Computed values

| Compound | Space group | Theory | Remark | Result |
|---|---|---|---|---|
| Na5YbNbP4 | Cc, No. 9 | r2SCAN meta-GGA | - | volume of the conventional unit cell 1044 Å³; number of atoms in the cell 44 |
| Ni5CuAl2 | I4/mmm, No. 139 | r2SCAN meta-GGA | - | volume of the conventional unit cell (16 atoms) 177.3 Å³; volume per atom 11.08 Å³ |
| MgNa2SnSe4 | I-4, No. 82 | HSE06 hybrid DFT | - | volume of the conventional unit cell 479.4 Å³; number of atoms in the cell 16 |
| ScBrI2 | Cm, No. 8 | DFT-LDA | - | volume of the conventional unit cell 309.5 Å³; number of atoms in the cell 8 |
| LiEuAs | P63/mmc, No. 194 | DFT (PBE) | - | volume of the conventional unit cell 132.5 Å³; number of atoms in the cell 6 |
| Ge5STe4 | Cm, No. 8 | DFT (PBE) | - | volume of the conventional unit cell 536.7 Å³; number of formula units Z 2 |
| Heusler NbRu2Ga | Fm-3m | HSE06 hybrid DFT | - | volume of the conventional unit cell 230.7 Å³; number of formula units Z 4 |
| CaLaAgCu | F-43m, No. 216 | DFT-LDA | - | volume of the conventional unit cell 366.1 Å³; number of formula units Z 4 |
| PbHfCl6 | Pmma | DFT-LDA | - | volume of the conventional unit cell (Z = 2) 396.6 Å³ |
| Co3Fe | Pm-3m, No. 221 | r2SCAN meta-GGA | - | volume of the conventional unit cell 44.19 Å³; number of atoms in the cell 4 |
| Y2CSe | P63/mmc, No. 194 | PET-OMAD-S (machine-learned potential) | - | volume of the conventional unit cell 157.1 Å³; number of formula units Z 2 |
| Co2Cu3 | R-3m, No. 166 | DFT (PBEsol) | - | volume of the conventional unit cell (hexagonal axes) 164.2 Å³; number of formula units Z 3 |
| InAl2NAs2 | Immm, No. 71 | HSE06 hybrid DFT | - | volume of the conventional unit cell (12 atoms) 189.7 Å³; volume per atom 15.81 Å³ |
| MgSnO2 | P21/m, No. 11 | rev-vdW-DF2 | - | volume of the conventional unit cell 129.4 Å³; number of atoms in the cell 8 |
| ScTiW4 | F-43m | DFT (PBEsol) | - | volume of the conventional unit cell 417.8 Å³; number of formula units Z 4; volume per atom 17.41 Å³ |
| Sn2TaSe4Te2 | C2/m, No. 12 | rVV10 | - | volume of the conventional unit cell (Z = 2) 510.1 Å³; volume per atom 28.34 Å³ |
| Ti4SnPN2 | P-6m2 | vdW-DF3-opt1 | - | volume of the conventional unit cell 104.3 Å³; number of atoms in the cell 8; volume per atom 13.03 Å³ |
| GdPd2Si2 | I4/mmm, No. 139 | r2SCAN meta-GGA | - | volume of the conventional unit cell (Z = 2) 171.7 Å³ |
| monoclinic KO3Cl | - | SevenNet-0 (machine-learned potential) | - | volume of the conventional unit cell (10 atoms) 185.5 Å³; volume per atom 18.55 Å³ |
| Ta2Au | P4/nmm, No. 129 | r2SCAN meta-GGA | - | volume of the conventional unit cell 106.1 Å³; number of formula units Z 2 |
| WMo3Se3Te5 | P3m1, No. 156 | rev-vdW-DF2 | - | volume of the conventional unit cell 281.7 Å³; number of atoms in the cell 12 |
| HfTi2O3N2 | Cmcm, No. 63 | r2SCAN meta-GGA | - | volume of the conventional unit cell 394.6 Å³; number of formula units Z 4; volume per atom 12.33 Å³ |
| SrAu | R-3m, No. 166 | PBEsol+D3(BJ) | doubtful: it relaxed to a cell whose proportions differ from the given one's by over 8% | volume of the conventional unit cell (hexagonal axes) 382.5 Å³; number of formula units Z 6 |
| Li2IBr | P4/mmm | RPBE | - | volume of the conventional unit cell 103.3 Å³; number of formula units Z 1 |
| LuRhPtAu | Pmmm, No. 47 | DFT (PBEsol) | - | volume of the conventional unit cell 66.00 Å³; number of formula units Z 1; volume per atom 16.50 Å³ |
| CsLaGe2O6 | P4/mmm, No. 123 | DFT (PBEsol) | - | volume of the conventional unit cell (Z = 1) 118.9 Å³ |
| RhRuO4 | P21/c | r2SCAN meta-GGA | - | volume of the conventional unit cell (12 atoms) 124.9 Å³ |
| Ta2PtSe6 | C2/m, No. 12 | r²SCAN+rVV10 | - | volume of the conventional unit cell (Z = 2) 403.0 Å³ |
| Sr2Pd4As3 | I-4m2, No. 119 | r²SCAN+D3(BJ)-ATM | - | volume of the conventional unit cell (18 atoms) 370.1 Å³ |
| elpasolite Cs2NaYCl6 | - | PET-MAD-S 1.6 (machine-learned potential) | - | volume of the conventional unit cell (Z = 4) 1240 Å³; volume per atom 31.01 Å³ |
| BaTa3Te3 | P63/m, No. 176 | DFT (PBE) | - | volume of the conventional unit cell (Z = 2) 394.8 Å³; volume per atom 28.20 Å³ |
| ordered Al0.25In0.75 | I4/mmm, No. 139 | DFT (PBEsol) | - | volume of the conventional unit cell 188.2 Å³; number of atoms in the cell 8 |